Computed values

Laves phase RbBi2 (111) by DFT-r2SCAN => surface energy σ 0.25 J/m^2
Rb2NaNiF6 in Fm-3m, (110) surface, 5.9 Å film by DFT-r2SCAN (remark: doubtful: the reference from which the result counts may be unsound) => surface energy σ 0.31 J/m^2
tetragonal Au2 Pd5 Sb1 (100) in I4/mmm, film thickness 10.2 Å by DFT-r2SCAN => surface energy σ 1.34 J/m^2
hexagonal Bi2 Sc6 Zn1 (10-10) in P-62m, film thickness 6.7 Å by BEEF-vdW (remark: doubtful: it includes the strain energy of another functional's geometry) => surface energy σ 0.98 J/m^2